Computed values

With r²SCAN with HSE06 band edges, we obtain for an O vacancy in SrWO₄ (P4/nbm, No. 125) (in the growth environment that most promotes this defect) an E_form at the VBM (q = +2) of -4.23 eV, an E_form at the VBM (q = +1) of -1.40 eV, an E_form at the VBM (q = 0) of 2.17 eV and an E_form at the VBM (q = -1) of 7.35 eV.
With r²SCAN+rVV10 with HSE06 band edges, we obtain for Te on As's site in CuGa3As2Te2 (P-4m2) (in the growth that favours it most) an E_form at the VBM (q = +1) of 0.20 eV, an E_form at the VBM (q = 0) of 1.12 eV and an E_form at the VBM (q = -1) of 2.56 eV.
With r²SCAN+rVV10 with HSE06 band edges, we obtain for F substituting for Te in Hg₂BeTe₃ (Cmc2₁, No. 36) (Wyckoff position 8b at (0.15, 0.19, 0.39), most favourable chemical potential limit for the defect) an E_form at the VBM (q = +1) of 1.36 eV, an E_form at the VBM (q = -1) of 2.41 eV, an E_form at the VBM (q = -2) of 3.81 eV and an E_form at the VBM (q = -3) of 4.94 eV.
Calculations on F substituting for O in CaAlTaO₅ (C2/c, No. 15) (crystallographic site 4e at (0, 0.07, 0.25), synthesis conditions most favoring the defect) with r²SCAN with HSE06 band edges (remark: further charges may be stable) yield an E_form at the VBM (q = +1) of -3.56 eV, an E_form at the VBM (q = 0) of 1.16 eV and an E_form at the VBM (q = -1) of 7.17 eV.
Calculations on Sb on Sn's site in Lu2Sn2O7 (Fd-3m) (in the growth that favours it most) with r²SCAN with HSE06 band edges yield an E_form at the VBM (q = +1) of -3.17 eV and an E_form at the VBM (q = -1) of 4.47 eV.
With r²SCAN+rVV10 with HSE06 band edges, we obtain for antisite Sc on the Y sublattice in YSc₂In₃Se₆ (C2/m, No. 12) (in the growth environment that most promotes this defect) an E_form at the VBM (q = 0) of 0.00 eV.
With r²SCAN with HSE06 band edges, we obtain for Y vacancy in M'-YTaO4 (P2/c) (in the growth that favours it most) an E_form at the VBM (q = +3) of 3.44 eV, an E_form at the VBM (q = +2) of 4.03 eV, an E_form at the VBM (q = +1) of 5.07 eV, an E_form at the VBM (q = -1) of 7.56 eV, an E_form at the VBM (q = -2) of 8.91 eV and an E_form at the VBM (q = -3) of 10.56 eV.
Calculations on a Zn vacancy in ZnIn₂Se₂S₂ (P1, No. 1) (in the growth environment that most promotes this defect) with r²SCAN+rVV10 with HSE06 band edges (remark: further charges may be stable) yield an E_form at the VBM (q = +4) of 2.39 eV, an E_form at the VBM (q = +3) of 1.88 eV, an E_form at the VBM (q = +2) of 1.63 eV, an E_form at the VBM (q = +1) of 2.10 eV, an E_form at the VBM (q = 0) of 1.92 eV and an E_form at the VBM (q = -1) of 2.56 eV.
With r²SCAN with HSE06 band edges, we obtain for Br on Se's site in beta-Ga2Se3 (Cc) (site 4a at 0.13 0.41 0.36, in the growth that favours it most) an E_form at the VBM (q = +1) of -0.51 eV and an E_form at the VBM (q = -1) of 3.13 eV.
With r²SCAN with HSE06 band edges, we obtain for Cr substituting for Ga in cubic GaAs (in the growth environment that most promotes this defect) an E_form at the VBM (q = +1) of 1.12 eV, an E_form at the VBM (q = 0) of 1.31 eV, an E_form at the VBM (q = -1) of 2.14 eV and an E_form at the VBM (q = -2) of 3.66 eV.
Calculations on Sm substituting for Ca in Ca₄Nb₂O₉ (P2₁/c, No. 14) (crystallographic site 4e at (0.29, 0.5, 0.77), synthesis conditions most favoring the defect) with r²SCAN with HSE06 band edges (remark: further charges may be stable) yield an E_form at the VBM (q = +1) of -4.09 eV and an E_form at the VBM (q = 0) of 0.26 eV.
Calculations on Pt substituting for Ga in β-Ga₂O₃ (C2/m, No. 12) (4i site, fractional coordinates 0.34, 0, 0.19, growth regime where this defect forms most readily) with r²SCAN with HSE06 band edges (remark: further charges may be stable) yield an E_form at the VBM (q = +2) of -2.39 eV, an E_form at the VBM (q = +1) of -1.85 eV and an E_form at the VBM (q = -1) of 5.86 eV.